Computed values

Compound  Symmetry  Functional  Result
Cu₆HfSc  Pmm2  DFT (r2SCAN)  electron occupation of the 3d subshell per scandium atom 2.0; occupied Sc 3d band center relative to the Fermi level -2.43 eV; electron occupation of the 5d subshell per hafnium atom 3.4; occupied Hf 5d band center relative to the Fermi level -2.73 eV; electron occupation of the 3d subshell per copper atom 9.7; occupied Cu 3d band center relative to the Fermi level -3.37 eV
YNi2Zn10  Fmmm  DFT (r2SCAN)  electron occupation of the 4d subshell per yttrium atom 2.9; occupied Y 4d band center relative to the Fermi level -2.32 eV; electron occupation of the 3d subshell per nickel atom 9.0; occupied Ni 3d band center relative to the Fermi level -1.80 eV; electron occupation of the 3d subshell per zinc atom 10; occupied Zn 3d band center relative to the Fermi level -7.60 eV
RhNiHf₄  I422  DFT (r2SCAN)  electron occupation of the 5d subshell per hafnium atom 3.0; occupied Hf 5d band center relative to the Fermi level -1.79 eV; electron occupation of the 3d subshell per nickel atom 8.8; occupied Ni 3d band center relative to the Fermi level -2.27 eV; electron occupation of the 4d subshell per rhodium atom 8.3; occupied Rh 4d band center relative to the Fermi level -3.38 eV
Rh₂Mn₃Se₈  C2/m  DFT (r2SCAN)  electron occupation of the 3d subshell per manganese atom 5.3; band center ε_3d − E_VBM of occupied Mn states -3.46 eV; electron occupation of the 4d subshell per rhodium atom 8.0; band center ε_4d − E_VBM of occupied Rh states -2.52 eV; electron occupation of the 4p subshell per selenium atom 4.5; band center ε_4p − E_VBM of occupied Se states -3.21 eV